Simulation summary

hexagonal ErInO3 by r2SCAN+rVV10 => formation energy per atom -2.94 eV atom⁻¹